{"formula": "TiCoGe", "sg": "P-62m, hexagonal", "xc": "r2SCAN meta-GGA", "unit-cell volume (9 atoms) [Å³]": 122.9}
{"formula": "Y3Lu3Ru4In2", "sg": "I4/mmm, tetragonal", "xc": "PET-MAD-S 1.6 (machine-learned potential)", "volume of the unit cell [Å³]": 503.7, "number of formula units Z": 2}